Simulation summary

Crystal & Symmetry & Case & Method & Remark & Result & observed \\
\hline
HgZn3O4 & No. 31 & - & r2SCAN & - & net magnetization 0.0 μB per atom & - \\
SrAlGe3 & No. 107 & - & r2SCAN & - & average Bader volume per Sr atom 19.5 Å^3; average Bader volume per Al atom 10.9 Å^3; average Bader volume per Ge atom 26.8 Å^3 & - \\
AgBiSn2S4 & No. 10 & - & r2SCAN & - & bulk modulus 64 GPa & - \\
CsGaHP3O10 & No. 13 & - & r2SCAN & - & shear modulus μ 24.2 GPa; elastic modulus 62.1 GPa; Poisson's ratio σ 0.28; theoretical density 3.27 g/cc; incompressibility K 46.8 GPa; universal anisotropy factor AU 3.6 & CsGaHP3O10 (orthorhombic): density 3.302 g/cm³ (calculated from X-ray cell) \\
Mn4VO5 & No. 87 & start: HSE06 & spin-polarised G₀W₀@HSE06 & - & energy of the lowest unoccupied d state relative to the CBM (G0W0 on HSE06) 1.86 eV & - \\
a-Ti20.7Hf12.7O66.7 & - & - & r2SCAN+rVV10 & a learned potential made the glass & density (d) 6.085 g/cc; Young's modulus E 131.847 GPa; average cation coordination number 5.887; mean bond length ⟨d⟩ 2.006 Å; energy of formation -3.459 eV atom⁻¹ & - \\
amorphous Co80B11Si9 & - & - & r2SCAN & a learned potential made the glass; some cells are partly ordered & phonon heat capacity Cv(500 K) in the harmonic approximation 0.468 J/(g K); phonon heat capacity Cv(600 K) in the harmonic approximation 0.474 J/(g K) & - \\
Sr6PdAu5 & No. 65 & - & r2SCAN & - & C44 18.9 GPa; C55 19.2 GPa; C66 20.5 GPa & - \\
CuInSi2O6 & R32 & - & r2SCAN & - & volume 9 Å³/atom & - \\
Pd5Zn2In & No. 55 & - & r2SCAN & - & Vzz(Zn) 1.38 ×10²¹ V/m²; ηQ(Zn) 0.51; Zn quadrupolar coupling constant CQ (absolute value) 4.07 MHz; highest Zn NQR frequency 1.17 MHz; Vzz(In) -8.03 ×10²¹ V/m²; ηQ(In) 0.61 & - \\
BeO & No. 136 & - & mBEEF & - & CBM effective mass 0.59 m_e & - \\
Rb4CuCo2O7 & P-1 & - & r2SCAN+U & - & E_hull 46 meV atom⁻¹; theoretical density 3.86 g/cc & - \\
Sc2AgIn3 & No. 25 & - & r2SCAN & - & real dielectric function ε1(633 nm) 1.6; imaginary part of the dielectric function at 633 nm 21 & - \\
SnSb4Se7 & P-3m1 & - & r2SCAN+rVV10 & - & first moment of the normalized tin partial phonon density of states 82 cm⁻¹; first moment of the normalized antimony partial phonon density of states 89 cm⁻¹; first moment of the normalized selenium partial phonon density of states 114 cm⁻¹ & - \\
LiMg2AtO6 & No. 146 & - & r2SCAN & - & theoretical density 5.30 g/cc; formation energy per atom including spin-orbit coupling -1.546 eV atom⁻¹ & - \\
LiNO3·3H2O & No. 63 & - & r2SCAN + spin-orbit coupling & - & energy separation of the spin-split valence bands 0.00 meV; linear spin-splitting coefficient for holes 0.00 eV Å; energy separation of the spin-split conduction bands 0.00 meV; k-linear conduction-band spin-splitting coefficient 0.00 eV Å & - \\
Y3Pt2CuIn3 & No. 189 & - & r2SCAN & metallic, and in good metals electrons carry most of the heat & Pugh ratio (K/G) 2.26; longitudinal elastic wave velocity (vl) 4.16 km s⁻¹; shear wave velocity 2.20 km s⁻¹; average sound velocity 2.45 km s⁻¹; Debye temperature 264 K; minimum lattice thermal conductivity 0.62 W m-1 K-1 & - \\
BiNiB3O7 & No. 39 & - & r2SCAN+U shifted to the HSE06 gap & - & direct optical absorption onset E_onset at 1 μm⁻¹ 4.28 eV; theoretical absorption edge offset above Eg 0.19 eV; direct optical absorption onset E_onset at 10 μm⁻¹ 5.38 eV; absorption coefficient at 589 nm from direct transitions 0.00 per μm; ideal solar cell efficiency η (thickness L = 0.5 μm, direct absorption) 0.0 % & - \\
YAl3N4 & Cm & at 300 K & r2SCAN & - & cubic anharmonic force as a percentage of the harmonic force at classical thermal displacements 13; percentage contribution of four-phonon processes to the scattering of heat-carrying phonons 2; percentage of κ_lat carried by phonon coherences 0.00 & - \\
CuSbF6 & No. 225 & substitutional Ti on the Sb site (TiSb), 1/4 substitution & PBEsol & - & substitution energy E_sub -5.5 eV & - \\
Tl3Sc3ZrTe8 & No. 166 & - & r2SCAN+rVV10 & - & Vzz(Tl) -5.31 ×10²¹ V/m²; ηQ(Tl) 0.09; Vzz(Sc) -0.75 ×10²¹ V/m²; ηQ(Sc) 0.71; Sc quadrupolar coupling constant CQ (absolute value) 3.97 MHz; highest Sc NQR frequency 0.805 MHz & - \\
Yb2Pd3Ge5 & Ibam & - & r2SCAN & - & shear modulus μ 33.5 GPa; elastic modulus 90.7 GPa; Poisson's ratio σ 0.35; theoretical density 9.22 g/cc; incompressibility K 102 GPa; universal anisotropy factor AU 0.35 & density 9.23 g/cm³ (U2Co3Si5 type, 298 K, X-ray density, powder XRD Rietveld) \\
Li2Cu3Ni3 & Fmmm & - & r2SCAN & doubtful: the cell and its end members may not have kept one structure & enthalpy of mixing ΔH_mix from the Pm-3m end members LiCu3 and LiNi3 28.43 meV atom⁻¹ & - \\
CuAgAu4Zn2 & R-3m & - & r2SCAN & - & intraband plasma frequency 8.21 eV; RMS Fermi velocity 12.7 ×10⁵ m/s; resistivity–mean free path product (ρλ) 9.57 ×10⁻¹⁶ Ω m²; lowest free-carrier plasma energy 7.11 eV; Drude plasma energy (maximum over directions) 8.70 eV; best-axis ρλ 8.69 ×10⁻¹⁶ Ω m² & - \\
Cd4TeSe2S & I-42m & - & HSE06 + spin-orbit coupling & - & a-axis Seebeck coefficient αa (undoped, T = 900 K) -609 μV K⁻¹; intrinsic Scc(900 K) -584 μV K⁻¹ & - \\
PbGe2F6 & No. 12 & - & r2SCAN & - & E_form -2.3 eV atom⁻¹ & - \\
NbMn2C2 & R-3m & - & r2SCAN & - & theoretical density 6.92 g/cc; energy above the convex hull of competing phases 71 meV atom⁻¹; E_coh per atom 5.86 eV atom⁻¹; N(EF) 0.25 per eV per atom & - \\
YPtIn4 & No. 63 & - & r2SCAN & - & Vzz(Y) 7.64 ×10²¹ V/m²; ηQ(Y) 0.44 & - \\
Cs10Po4S & No. 87 & - & r2SCAN+rVV10 & - & E_form -1.1 eV atom⁻¹ & - \\
Cs3Rb2TlBr6 & No. 12 & - & r2SCAN+rVV10 & - & number of 6p electrons per thallium atom in filled states 0.8; number of 4p electrons per bromine atom in filled states 5.7; barycentre of the filled part of the Br 4p band referenced to the valence band edge Ev -1.02 eV & - \\
BiInS3 & No. 62 & substitutional F on the S site (FS), 4c site at fractional coordinates (0.5, 0.25, 0.12), growth optimized for forming this defect & r2SCAN+rVV10 with HSE06 band edges & - & defect formation energy of the +1 charge state for EF at the valence band edge -1.25 eV; defect formation energy of the 0 charge state for EF at the valence band edge 0.92 eV & - \\
ScHfFe4 & No. 216 & - & r2SCAN & - & density of states at the Fermi level with spin-orbit coupling 0.35 per eV per atom; cohesive energy per atom with spin-orbit coupling (SOC) 4.97 eV atom⁻¹ & - \\